Computed values

With r2SCAN+rVV10 with HSE06 band edges, we obtain for a Se(Br) center in cesium bismuth bromide perovskite (site 3e at 0.5 0 0) a ZPL of the conduction-band-to-defect transition (initial charge state 0) of 2.18 eV, a reorganization energy for electron capture by the q = 0 defect of 0.82 eV, an average phonon energy for electron capture in charge state 0 of 14 meV, a Huang–Rhys factor S (lower bound, electron capture, q = 0) of 57.5, a classical activation energy for non-radiative electron capture by a centre of charge 0 of 0.57 eV and a PL peak position for radiative electron capture by the 0 charge state of 1.36 eV.
With r2SCAN with HSE06 band edges, we obtain for Li on Ca's site in Ca4LaO(BO3)3 [Cm] (site 4b at 0.13 0.32 0.34) (remark: further charges may be stable) a ZPL of the conduction-band-to-defect transition (initial charge state 0) of 4.67 eV, a reorganization energy for electron capture by the q = 0 defect of 1.38 eV, an average phonon energy for electron capture in charge state 0 of 79 meV, a classical activation energy for non-radiative electron capture by a centre of charge 0 of 1.96 eV, a PL peak position for radiative electron capture by the 0 charge state of 3.29 eV and a PL FWHM (300 K, electron capture, initial charge 0) of 0.81 eV.
Calculations on a S(As) center in BaAs2 [Pc, No. 7] (site 2a at 0.72 0.15 0.25) with r2SCAN+rVV10 with HSE06 band edges (remark: further charges may be stable) yield a ZPL position for hole capture by a center of charge -1 of 0.55 eV, a Franck–Condon shift for hole capture at charge -1 of 0.23 eV, a mean phonon energy Eph for capture of a hole by the -1 charge state of 16 meV, a classical hole capture barrier (q = -1) of 0.12 eV, an emission maximum assuming radiative hole capture by a center of charge -1 of 0.33 eV and an emission linewidth at 300 K for hole capture by the -1 charge state of 0.26 eV.
Calculations on a N(O) center in vanadium pentoxide (V2O5) [Pnma, No. 62] (site 4c at 0.07 0.25 0.54) with r2SCAN+rVV10 with HSE06 band edges (remark: further charges may be stable) yield a ZPL position for hole capture by a center of charge -1 of 2.15 eV, a Franck–Condon shift for hole capture at charge -1 of 0.78 eV, a mean phonon energy Eph for capture of a hole by the -1 charge state of 64 meV, a lower limit of the Huang-Rhys parameter for hole capture at q = -1 of 12.3, a classical hole capture barrier (q = -1) of 0.60 eV and an emission maximum assuming radiative hole capture by a center of charge -1 of 1.37 eV.
With r2SCAN with HSE06 band edges, we obtain for a Bi(Mo) center in alpha-dibismuth trimolybdenum dodecaoxide (site 4e at 0.04 0.61 0.42) a ZPL of the conduction-band-to-defect transition (initial charge state 0) of 2.78 eV, a reorganization energy for electron capture by the q = 0 defect of 0.98 eV, an average phonon energy for electron capture in charge state 0 of 47 meV, a Huang–Rhys factor S (lower bound, electron capture, q = 0) of 20.8, a classical activation energy for non-radiative electron capture by a centre of charge 0 of 0.82 eV and a PL peak position for radiative electron capture by the 0 charge state of 1.80 eV.
Calculations on Se vacancy in cristobalite-like GeSe2 [I-42d] with DD-RSH-CAM yield a ZPL position for hole capture by a center of charge -1 of 1.90 eV, a Franck–Condon shift for hole capture at charge -1 of 0.53 eV, a mean phonon energy Eph for capture of a hole by the -1 charge state of 17 meV, a lower limit of the Huang-Rhys parameter for hole capture at q = -1 of 30.5, a classical hole capture barrier (q = -1) of 0.89 eV and an emission maximum assuming radiative hole capture by a center of charge -1 of 1.37 eV.
Calculations on a Pb(Tl) center in VTl3Se4 [I-43m, No. 217] with r2SCAN+rVV10 with HSE06 band edges yield a ZPL position for hole capture by a center of charge 0 of 1.48 eV, a Franck–Condon shift for hole capture at charge 0 of 0.20 eV, a mean phonon energy Eph for capture of a hole by the 0 charge state of 23 meV, a lower limit of the Huang-Rhys parameter for hole capture at q = 0 of 8.6, a classical hole capture barrier (q = 0) of 2.07 eV and an emission maximum assuming radiative hole capture by a center of charge 0 of 1.28 eV.
Calculations on a V(In) center in silver indium tungstate (AgInW2O8) [P2/c, No. 13] with r2SCAN with HSE06 band edges yield a ZPL of the conduction-band-to-defect transition (initial charge state -2) of 2.17 eV, a reorganization energy for electron capture by the q = -2 defect of 0.58 eV, an average phonon energy for electron capture in charge state -2 of 70 meV, a Huang–Rhys factor S (lower bound, electron capture, q = -2) of 8.3, a classical activation energy for non-radiative electron capture by a centre of charge -2 of 1.10 eV and a PL peak position for radiative electron capture by the -2 charge state of 1.59 eV.
With r2SCAN+rVV10 with HSE06 band edges, we obtain for a H(i) center in AgYTe2 [P-421m, No. 113] a ZPL position for hole capture by a center of charge 0 of 0.77 eV and a Franck–Condon shift for hole capture at charge 0 of 0.67 eV.
With r2SCAN with HSE06 band edges, we obtain for a V(O) center in alpha-silver aluminate (remark: further charges may be stable) a ZPL position for hole capture by a center of charge 0 of 1.63 eV, a Franck–Condon shift for hole capture at charge 0 of 0.49 eV, a mean phonon energy Eph for capture of a hole by the 0 charge state of 43 meV, a lower limit of the Huang-Rhys parameter for hole capture at q = 0 of 11.4, a classical hole capture barrier (q = 0) of 0.66 eV and an emission maximum assuming radiative hole capture by a center of charge 0 of 1.14 eV.
With r2SCAN+rVV10 with HSE06 band edges, we obtain for a Te(I) center in K2Rb2OI2 [I4/mmm, No. 139] (remark: further charges may be stable) a ZPL of the conduction-band-to-defect transition (initial charge state 0) of 1.48 eV, a reorganization energy for electron capture by the q = 0 defect of 0.50 eV, an average phonon energy for electron capture in charge state 0 of 17 meV, a Huang–Rhys factor S (lower bound, electron capture, q = 0) of 29.0, a classical activation energy for non-radiative electron capture by a centre of charge 0 of 0.47 eV and a PL peak position for radiative electron capture by the 0 charge state of 0.98 eV.
Calculations on a H(i) center in Ba3Te2O9 [P63/mmc, No. 194] with r2SCAN with HSE06 band edges yield a ZPL position for hole capture by a center of charge -1 of 2.98 eV, a Franck–Condon shift for hole capture at charge -1 of 1.01 eV, a mean phonon energy Eph for capture of a hole by the -1 charge state of 55 meV, a lower limit of the Huang-Rhys parameter for hole capture at q = -1 of 18.3, a classical hole capture barrier (q = -1) of 0.96 eV and an emission maximum assuming radiative hole capture by a center of charge -1 of 1.97 eV.